First-principles data

Ga4CN2O [I-42m] / PBEsol (remark: without LO-TO splitting) / highest Γ-point phonon frequency: 765 1/cm
Hf2MoPd [P4/mmm] / HISS (remark: without LO-TO splitting) / highest Γ-point phonon frequency: 219 1/cm
RhVO4 [P4_3] / r²SCAN+U (remark: without LO-TO splitting) / highest Γ-point phonon frequency: 804 1/cm
Hf2N2Se [P6_3/mmc], -0.75% biaxial strain in the (0001) plane / PET-OMat-S (machine-learned potential) (remark: without LO-TO splitting) / highest Γ-point phonon frequency: 630 1/cm
Bi4SnTe7 [P-3m1] / r²SCAN+rVV10 (remark: without LO-TO splitting) / highest Γ-point phonon frequency: 145 1/cm
KRhS2 [P-3m1] / PBEsol (remark: without LO-TO splitting) / highest Γ-point phonon frequency: 325 1/cm
Nb2O3 [C2/c] / r2SCAN (remark: without LO-TO splitting) / highest Γ-point phonon frequency: 610 1/cm
Mg5La4Y [P4/mmm] / PET-OMat-S (machine-learned potential) (remark: without LO-TO splitting) / highest Γ-point phonon frequency: 205 1/cm
ZrO [Fm-3m], on the lattice of ZrC / PET-OMat-S (machine-learned potential) (remark: without LO-TO splitting) / highest Γ-point phonon frequency: 341 1/cm
TeSe2 [C2/m] / r²SCAN+rVV10 (remark: has imaginary modes; without LO-TO splitting) / highest Γ-point phonon frequency: 254 1/cm
NiCuIn4 [P4/mmm], at 6 GPa / r2SCAN (remark: without LO-TO splitting) / highest Γ-point phonon frequency: 219 1/cm
HfFeIrGa [F-43m] / PBEsol (remark: without LO-TO splitting) / highest Γ-point phonon frequency: 224 1/cm
Co6PdRu [Pmm2] / PET-OMat-S (machine-learned potential) (remark: without LO-TO splitting) / highest Γ-point phonon frequency: 286 1/cm
CuNiRhF6 [P42nm] / PBEsol+U (remark: without LO-TO splitting) / highest Γ-point phonon frequency: 550 1/cm
Ba3GeO5 [P-43m] / rigid-ion Morse (force field) (remark: without LO-TO splitting) / highest Γ-point phonon frequency: 878 1/cm
Hf4S3Se3Te2 [P3m1] / r²SCAN+rVV10 (remark: without LO-TO splitting) / highest Γ-point phonon frequency: 301 1/cm